Calculated properties

According to PBEsol, PtV2Si2 (P4/mbm) has a volume of 13.2 Å³ per atom. At the HSE06 level, Bi₂Rb₂S₃F₂ (C2/m) shows a computed least direct gap of 2.13 eV, a computed band gap with spin-orbit coupling of 1.35 eV and a computed least direct gap with spin-orbit coupling of 1.38 eV. According to r2SCAN+rVV10, CaF2 (Fm-3m) has a formation energy of -4.29 eV per atom. When it is measured, the formation enthalpy is -1220 kJ/mol, or -4.215 eV/atom (298 K). At the r2SCAN+rVV10 level, Ac2SiBr2 (P-3m1) shows a field gradient Vzz (Ac) of 9.20 ×10²¹ V/m², a field gradient's asymmetry (Ac) of 0.00, a field gradient Vzz (Si) of -0.123 ×10²¹ V/m², a field gradient Vzz (Br) of -2.13 ×10²¹ V/m² and a field gradient's asymmetry (Br) of 0.00. At the r2SCAN level, CsTcBr6 (R-3m) (on the lattice of CsTcCl6) shows a density of states within about 0.2 eV of the Fermi level of 0.864 states/eV per atom. According to MS1, SbB3N4 (Amm2) has a formation energy of -0.31 eV per atom. At the r2SCAN+rVV10 level, Pb9TiO11 (P4) shows a mean Bader basin volume (Pb) of 24.1 Å³, a mean Bader basin volume (Ti) of 7.7 Å³ and a mean Bader basin volume (O) of 14.2 Å³. According to r2SCAN, ZrSn2O6 (P-31m) has a formation energy of -2.39 eV per atom. At the HSE06 level, SnCuY (P6₃mc) shows a computed band gap with spin-orbit coupling of 0.00 eV. At the r2SCAN level, AgNaF₃ (P2₁/c) shows a largest spin moment within a sphere of 0.50 μB and a best other order less best altermagnet of -4.5 meV per magnetic atom. At the r2SCAN+rVV10 level, In₂Y₃Te₆ (C2/m) shows a states at the Fermi level per eV per atom of its element (Y 4d) of 0.28, a states at the Fermi level per eV per atom of its element (In 5s) of 0.72, a states at the Fermi level per eV per atom of its element (In 5p) of 0.021, a states at the Fermi level per eV per atom of its element (Te 5s) of 0.017 and a states at the Fermi level per eV per atom of its element (Te 5p) of 0.26. At the r2SCAN+U level, TiCr₂La₂RaO₉ (Cmmm) shows a nearest neighbours (Cr–O) of 1.96 Å, a nearest neighbours (Ti–O) of 1.96 Å, a nearest neighbours (La–O) of 2.54 Å and a nearest neighbours (Ra–O) of 2.81 Å. At the r2SCAN level, Sn₄Mg₃La₂ (Cmce) shows a resistivity times mean free path along worst axis of 46.2 ×10⁻¹⁶ Ω m². According to r2SCAN+rVV10, a K(110)/TaSi₂(101̄1) stack has a work of separation of 1.09 J/m², a work of adhesion (at most twice the metal's surface energy) of 0.26 J/m², a contact angle of 0 degrees and a spacing of 2.12 Å. At the r2SCAN+rVV10 level, SiH on ZrSeS shows a binding energy of 8.58 meV/Å², a spacing of 2.67 Å and an interface dipole of -0.0224 eV. According to r2SCAN, Zn₂V₃N (P4₁32) has an electrons per atom (filled shells, V 3d) of 4.0, a band centre from the Fermi level (filled shells, V 3d) of -2.03 eV, an electrons per atom (filled shells, Zn 3d) of 9.9, a band centre from the Fermi level (filled shells, Zn 3d) of -7.64 eV, an electrons per atom (filled shells, N 2p) of 4.2 and a band centre from the Fermi level (filled shells, N 2p) of -5.73 eV. According to r2SCAN, Pt₂ScSi₂ (C2/m) has a plasma frequency of 4.66 eV, a rms Fermi velocity of 6.63 ×10⁵ m/s, a resistivity times mean free path of 16.0 ×10⁻¹⁶ Ω m², a lowest plasma frequency of 4.08 eV, a highest plasma frequency of 5.58 eV and a resistivity times mean free path along best axis of 11.1 ×10⁻¹⁶ Ω m². According to r2SCAN, ZrP₂S₆ (P4₂/m) has an elastic constant (C16) of -0.7 GPa. At the r2SCAN level, La2Ir3ZnGe4 (P-4m2) shows a states at the Fermi level per eV per atom of its element (La 5d) of 0.64, a states at the Fermi level per eV per atom of its element (La 4f) of 0.093, a states at the Fermi level per eV per atom of its element (Ir 5d) of 0.66, a states at the Fermi level per eV per atom of its element (Zn 3d) of 0.019, a states at the Fermi level per eV per atom of its element (Ge 4s) of 0.030 and a states at the Fermi level per eV per atom of its element (Ge 4p) of 0.40. According to rev-vdW-DF2, the (112̄0) surface of Nb₃TiC₃ (R3m) (7.7 Å thick layer) has a density of states within about 0.2 eV of the Fermi level of 0.685 states/eV per atom. At the r2SCAN level, the (110) surface of AlNiSb (F4̄3m) (treated as non-magnetic) shows a surface energy of 0.89 J/m². According to r2SCAN, the (20-1) surface of TmZrGa4 (C2/m) has a surface energy of 1.33 J/m². At the r2SCAN level, NbBa₂TlO₆ (I4/m) shows a computed least direct gap with spin-orbit coupling of 2.75 eV. At the r2SCAN level, the (100) surface of PtCoW₂ (I4/mmm) (9.4 Å thick layer) shows a surface energy of 3.30 J/m².